DFT results

3C-SiC [F4̄3m]; RPBE; cell volume 85.68 Å³; number of formula units Z 4
La₂Mg₂Te₅ [P4₂/nmc]; r²SCAN+rVV10; cell volume 624.2 Å³; number of atoms in the cell 18; volume per atom 34.68 Å³
RuPd₈ [I4/mmm]; GGA-PBEsol (remark: doubtful: the cells may be in different spin or electronic states, so their differences needn't come from the stated change); cell volume V 260.2 Å³; number of atoms in the cell 18; volume per atom 14.45 Å³
ZrRuGa [Imma]; r²SCAN; volume of the conventional unit cell 197.5 Å³; number of formula units Z 4; volume per atom 16.46 Å³
Cu₄Zn₃Al₂ [P3̄m1]; PET-OMat-S (machine-learned potential); unit cell volume 118.8 Å³; number of atoms in the cell 9
Rb2HgSnTe4 [I-42m]; HSEsol; conventional cell volume (Z = 2) 568.0 Å³
zinc-blende GeC; PBE+D3(BJ); unit cell volume 95.66 Å³; number of formula units Z 4
MgTaRu₂ [Fm3̄m]; PET-OMAD-S (machine-learned potential); unit-cell volume 236.8 Å³; number of formula units Z 4; volume per atom 14.80 Å³
Hg₄SeS₃ [P4̄3m]; GGA-PBEsol; unit cell volume (8 atoms) 210.3 Å³
ZrTi₃Si₄ [Cc]; r²SCAN; conventional cell volume 497.7 Å³; number of atoms in the cell 32; volume per atom 15.55 Å³
Hf4WCN4 [I4mm]; MS0; cell volume V 226.3 Å³; number of atoms in the cell 20
Ag₄CaBi₂ [R3̄m]; TM; unit cell volume (hexagonal axes, 21 atoms) 470.6 Å³
Ruddlesden–Popper K₂La₂Ti₃O₁₀; r²SCAN; conventional cell volume (Z = 2) 447.8 Å³
Sr₂Rh₃Ir₂B₄ [F222]; r²SCAN; unit cell volume 628.3 Å³; number of atoms in the cell 44
HgMgS₂ [R3m]; PBEsol+D3(BJ); cell volume (hexagonal axes, 12 atoms) 280.0 Å³; volume per atom 23.34 Å³
Sb₄O₂S₂TeSe [Cm]; rVV10; conventional cell volume 497.8 Å³; number of formula units Z 2